With r2SCAN+rVV10, we obtain for a TiAlN2(001) [P4/mmm] [rock salt (100)]/Pd4S(110) [P-421c] junction a work of separation of 3.44 J/m², a shortest distance across of 2.14 Å and a contact potential of -3.19 eV. With r2SCAN, we obtain for La3NpO6Cl3 (P63/m) an energy above hull of 0.0 meV/atom, a cohesive energy of 6.21 eV/atom, a density of 6.43 g/cm³ and a formation energy with spin-orbit coupling of -3.380 eV/atom. Calculations on triclinic CsTlGeSe2S (P-1) with r2SCAN+rVV10 yield a field gradient Vzz (Ge) of 6.32 ×10²¹ V/m², a field gradient's asymmetry (Ge) of 0.77, a quadrupole coupling size (Ge) of 30.0 MHz, a highest NQR line (Ge) of 4.75 MHz, a field gradient Vzz (S) of -14.2 ×10²¹ V/m² and a field gradient's asymmetry (S) of 0.65. Calculations on orthorhombic NbSiC2 (Pmc21) with r2SCAN yield a volume of 11.8 Å³/atom.